KAl11O17 in P6_3/mmc, temperature: 300 by r2SCAN => Γ_4ph/Γ_total of heat-carrying phonons at room temperature (r2SCAN, BTE) 7.0 %, mean free path above which phonons carry half of the heat at room temperature (Boltzmann transport, r²SCAN) 15.9 nm
TlHg3Cd3SnAs3Se12 in R3, temperature: 300 by r²SCAN+rVV10 => Γ_4ph/Γ_total of heat-carrying phonons at room temperature (r2SCAN, BTE) 24.8 %, mean free path above which phonons carry half of the heat at room temperature (Boltzmann transport, r²SCAN) 3.8 nm
K4Pt3S5 in P63/mcm, temperature: 300 by r2SCAN => Γ_4ph/Γ_total of heat-carrying phonons at room temperature (r2SCAN, BTE) 11.9 %, mean free path above which phonons carry half of the heat at room temperature (Boltzmann transport, r²SCAN) 21.1 nm